Computed values

Task: estimate the SevenNet-0 (machine-learned potential) result for tetragonal CaY₂AlO (space group #123).
Answer: c44 32.77 GPa, Poisson's ratio νH in the Hill approximation 0.305, aggregate compressional wave velocity VP 5.757 km/s, polycrystalline transverse sound velocity 3.047 km/s and ΘD (elastic) 364.5 K

Task: estimate the r2SCAN+rVV10 result for monoclinic ordered Sn₃AsTe₁.₅S₀.₅ (space group #12).
Answer: average Bader charge of Sn 0.75 e, average Bader charge of As -0.79 e, average Bader charge of Te -0.63 e and average Bader charge of S -1.01 e

Q: What does DFT (r2SCAN) give for tetragonal SrUS₂F (space group #129)?
A: The calculated band gap is 0.00 eV.

Task: estimate the DFT (PBEsol) result for trigonal Ga₂AlPN₂ (space group #156).
Answer: c33 293.9 GPa, c44 57.42 GPa, Poisson's ratio νH in the Hill approximation 0.289, calculated Vickers hardness (empirical relation) 9.559 GPa, aggregate compressional wave velocity VP 6.901 km/s and polycrystalline transverse sound velocity 3.757 km/s

Task: estimate the DFT (PBEsol) result for Sc2InC (space group P63/mmc).
Answer: formation enthalpy -0.59 eV atom⁻¹

Q: What does hybrid DFT (HSE06) give for orthorhombic Y₂TiO₅?
A: The calculated Eg (direct) is 5.32 eV and the calculated band gap including spin-orbit coupling is 5.19 eV.

Task: estimate the DFT (r2SCAN) result for orthorhombic Ca₃Ni₄As₄ (space group #47).
Answer: magnetization M 0.00 μB/atom

Task: estimate the r2SCAN+rVV10 result for rhombohedral Ga₇Te₁₀ (space group #155).
Answer: magnetization M 0.00 μB/atom

Task: estimate the DFT (r2SCAN) result for trigonal AgTaTeO₆ (space group #163).
Answer: K0 81 GPa

Q: What does DFT (r2SCAN) give for tetragonal MgZrBi (space group #129)?
A: The V/N is 23.9 Å3/atom.

Task: estimate the DFT (r2SCAN) result for LiPuRuRh (space group F-43m).
Answer: number of 6d electrons per plutonium atom in filled states 2.8, occupied Pu 6d band center relative to the Fermi level -3.17 eV, number of 5f electrons per plutonium atom in filled states 5.3, occupied Pu 5f band center relative to the Fermi level -1.28 eV, number of 4d electrons per ruthenium atom in filled states 7.3 and occupied Ru 4d band center relative to the Fermi level -2.36 eV

Q: What does DFT (r2SCAN) give for tetragonal NbRhIrZn (space group #119)?
A: The K0 is 244 GPa.

Task: estimate the r2SCAN+U result for Li2CuFeRh4O9 (space group R3m).
Answer: calculated density 6.46 g cm⁻³ and decomposition energy (negative if stable) 32 meV per atom

Task: estimate the DFT (r2SCAN) result for the (100) surface of tetragonal NaGdO₂ (space group #141) (NaGdO₂-terminated, with NaGdO₂ beneath).
Answer: E_surf 0.78 J m⁻²

Task: estimate the DFT (r2SCAN) result for SrBi3Ru4O14 (space group C2).
Answer: plasma energy ħω_p 1.49 eV, Fermi-surface rms average of vF 2.27 ×10⁵ m/s, ρ·λ 54.4 ×10⁻¹⁶ Ω m², min. plasma freq. 1.08 eV, maximum plasma frequency 1.89 eV and best-axis ρλ 34.6 ×10⁻¹⁶ Ω m²

Q: What does hybrid DFT (HSE06) give for monoclinic ZnCo₂Cl₆ (space group #15)?
A: The calculated band gap is 4.55 eV.

Q: What does r2SCAN shifted to the HSE06 gap give for triclinic Cs₂PuO₂(OH)₂ (space group #2)?
A: The direct absorption edge (α = 1 μm⁻¹) is 3.02 eV, the calculated E_onset − Eg is 0.05 eV, the direct absorption edge (α = 10 μm⁻¹) is 3.09 eV, the direct contribution to the absorption coefficient at 589 nm is 0.00 per μm and the ideal PCE at 0.5 μm absorber thickness (direct transitions only) is 4.3 %.

Q: What does r2SCAN, at 300 K with vibrations give for MnNiAl2 (space group P4/mmm)?
A: The r2SCAN volume at 300 K including vibrational effects is 12.90 Å3/atom.

Task: estimate the DFT (r2SCAN) result for tetragonal Y₂TaRu₅Si₂ (space group #127).
Answer: principal component of the electric field gradient at the silicon site 0.36 ×10²¹ V/m² and EFG asymmetry parameter η at the Si site 0.52

Task: estimate the DFT (r2SCAN) result for orthorhombic SnSi₂O₆ (space group #46).
Answer: V/N 14.8 Å3/atom

Task: estimate the DFT (r2SCAN) result for orthorhombic CoPd (space group #65).
Answer: number of 3d electrons per cobalt atom in filled states 7.6, occupied Co 3d band center relative to the Fermi level -2.80 eV, number of 4d electrons per palladium atom in filled states 9.3 and occupied Pd 4d band center relative to the Fermi level -3.39 eV

Task: estimate the DFT (r2SCAN) result for trigonal LiAgTcCl₆ (space group #163).
Answer: highest zero-field quadrupole resonance frequency of the Tc nuclei 0.044 MHz, principal component of the electric field gradient at the chlorine site 15.4 ×10²¹ V/m², EFG asymmetry parameter η at the Cl site 0.41, magnitude of the Cl quadrupole coupling constant 30.4 MHz and highest zero-field quadrupole resonance frequency of the Cl nuclei 15.6 MHz

Task: estimate the DFT (r2SCAN) result for the (10-10) surface of La3FeInS7 (space group P63) (ending in half a plane of Fe over S, S, S, La, LaS, InS, La, S, S, S, S, La, InS, LaS, La, S, S, S, 2 Fe and S).
Answer: μ_loc (topmost Fe atoms) 3.09 Bohr magnetons

Q: What does r2SCAN+rVV10 give for La3ScO (space group Pm-3m) (remark: metallic, and in good metals electrons carry most of the heat)?
A: The electronic thermal conductivity at 300 K from the Wiedemann–Franz law (r2SCAN) is 24 W m-1 K-1, the K/μ is 1.88, the speed of longitudinal sound waves is 4.13 km/s, the shear sound velocity is 2.30 km/s, the mean sound velocity vm is 2.56 km/s, the Debye temperature is 256 K and the lower limit of lattice thermal conductivity is 0.55 W m-1 K-1.